Calculated properties

Task: estimate the r2SCAN meta-GGA result for YHfIn₂ in P4/mmm.
Answer: volume 23.9 Å³/atom